Compound & Space group & Method & avg. 1NN shell distance (As site) [Å] \\
\hline
Sr$_2$As$_2$O$_2$S$_3$ & C2/m, monoclinic & HSE & 1.737 \\